Simulation summary

Compound, Space group, Method, Result
tetragonal CeAl₄, I4/mmm, r2SCAN, volume of the unit cell 205.9 Å³; number of atoms in the cell 10
triclinic Sn₃Se₂S₄, P1̄, r2SCAN+D3(BJ), unit cell volume 217.2 Å³; number of atoms in the cell 9